[DFT-r2SCAN] HfCoCu (Cmcm): stiffness coefficient c11 = 245 GPa, stiffness coefficient c12 = 139 GPa, stiffness coefficient c13 = 155 GPa, stiffness coefficient c22 = 251 GPa, stiffness coefficient c23 = 131 GPa, stiffness coefficient c33 = 237 GPa
[r2SCAN+rVV10] C5H10ClN3 (P2_1/c): stiffness coefficient c44 = 5.2 GPa, stiffness coefficient c55 = 9.2 GPa, stiffness coefficient c66 = 6.9 GPa, stiffness coefficient c15 = -2.1 GPa, stiffness coefficient c25 = -3.4 GPa, stiffness coefficient c35 = -10.3 GPa
[r2SCAN+rVV10] In2SiF6 (Fmmm): stiffness coefficient c44 = 2.0 GPa, stiffness coefficient c55 = 1.6 GPa, stiffness coefficient c66 = 9.6 GPa
[DFT-r2SCAN] gamma-Zn3(PO4)2: stiffness coefficient c44 = 36.8 GPa, stiffness coefficient c55 = 26.3 GPa, stiffness coefficient c66 = 27.0 GPa, stiffness coefficient c15 = -5.9 GPa, stiffness coefficient c25 = -9.8 GPa, stiffness coefficient c35 = -11.8 GPa
[DFT-r2SCAN] Y7Pt2Se2 (Imm2): stiffness coefficient c11 = 123 GPa, stiffness coefficient c12 = 55.5 GPa, stiffness coefficient c13 = 51.7 GPa, stiffness coefficient c22 = 121 GPa, stiffness coefficient c23 = 41.6 GPa, stiffness coefficient c33 = 90.4 GPa
[DFT-r2SCAN] ScAlO3 (P21/m): stiffness coefficient c11 = 241 GPa, stiffness coefficient c12 = 96.7 GPa, stiffness coefficient c13 = 114 GPa, stiffness coefficient c22 = 279 GPa, stiffness coefficient c23 = 123 GPa, stiffness coefficient c33 = 258 GPa
[r2SCAN+rVV10 and r2SCAN] half-Heusler LiMgBi (F-43m): stiffness coefficient c11 = 63.9 GPa, stiffness coefficient c12 = 21.8 GPa, stiffness coefficient c44 = 29.1 GPa
[DFT-r2SCAN] FeIr5 (Cm): stiffness coefficient c44 = 158 GPa, stiffness coefficient c55 = 146 GPa, stiffness coefficient c66 = 127 GPa, stiffness coefficient c15 = -36.1 GPa, stiffness coefficient c25 = -4.2 GPa, stiffness coefficient c35 = 32.8 GPa
[DFT-r2SCAN] Ca2Mg12Al7 (P-3): stiffness coefficient c15 = 2.3 GPa
[DFT-r2SCAN] La2IrPd (P2_1/m): stiffness coefficient c46 = 3.3 GPa
[r2SCAN+rVV10] C7H7BrN2O (P2_1): stiffness coefficient c46 = -2.1 GPa
[DFT-r2SCAN] Sc4InN3 (P6_3/mmc): stiffness coefficient c11 = 306 GPa, stiffness coefficient c12 = 82.9 GPa, stiffness coefficient c13 = 58.2 GPa, stiffness coefficient c33 = 280 GPa, stiffness coefficient c44 = 92.0 GPa